Simulation summary

## monoclinic zirconium titanium nitride (Zr3Ti4N7) [#12]
DFT (r2SCAN) results
conventional cell volume (Z = 2): 298.9 Å³
volume per atom: 10.67 Å³

## triclinic CaBO3 [#1]
DFT (r2SCAN) results
conventional cell volume (Z = 2): 119.0 Å³

## rhombohedral AgNO3 (silver(I) nitrate) [#167]
DFT (PBE) results
conventional cell volume (hexagonal axes, 30 atoms): 420.2 Å³
volume per atom: 14.01 Å³

## monoclinic LuBS3 [#12]
optB88-vdW results
conventional cell volume (20 atoms): 349.5 Å³